Simulation summary

formula & space group & system & functional & result \\
\hline
monoclinic Ga2AlPSe3 & Cm & - & DFT (r2SCAN) & hole mass (harmonic mean over directions) 0.857 m_e \\
Ni14GaP & P4/mmm & - & DFT (r2SCAN) & electrons per atom (filled shells, Ni 3d) 8.8; band centre from the Fermi level (filled shells, Ni 3d) -2.29 eV; electrons per atom (filled shells, Ga 4s) 1.3; band centre from the Fermi level (filled shells, Ga 4s) -8.07 eV; electrons per atom (filled shells, Ga 4p) 2.7; band centre from the Fermi level (filled shells, Ga 4p) -4.60 eV \\
orthorhombic SrCu3Ga2 & Cmmm & - & the RPA on formation and cohesion (on r2SCAN's orbitals) & formation energy by the RPA -0.24 eV per atom; cohesive energy by the RPA 3.03 eV per atom \\
Bi2(SO4)(TeO3)2 & C2/c & (310) surface, ending in Bi over BiO, from the bulk band edges & DFT (r2SCAN) & surface electron affinity 2.32 eV \\
monoclinic Ag2HgSnSe2S2(100) surface & C2 & top layer Ag, then Se, from the bulk band edges & hybrid DFT (HSE06) & surface ionization energy 5.59 eV \\
tetragonal Ba4BiAsO & I4mm & - & r2SCAN+rVV10 & electrons per atom (filled shells, As 4s) 1.8; band centre from the valence band top (filled shells, As 4s) -9.02 eV; electrons per atom (filled shells, As 4p) 4.8; band centre from the valence band top (filled shells, As 4p) -1.05 eV; electrons per atom (filled shells, O 2p) 5.3; band centre from the valence band top (filled shells, O 2p) -3.01 eV \\
MgZnHfO4 & Imma & at 300 K & DFT (r2SCAN) & frequency below which heat is carried in 100 nm grains (50%) 80 cm-1; frequency below which heat is carried in 100 nm grains (90%) 233 cm-1 \\
orthorhombic BaZn2Si2O7 & Cmcm & barium 3d core state, reference: barium, in space group 229 & DFT (r2SCAN) & binding energy from the valence band top 778.58 eV; binding energy shift -1.92 eV; initial state part of the shift -4.33 eV; screening part of the shift 2.41 eV \\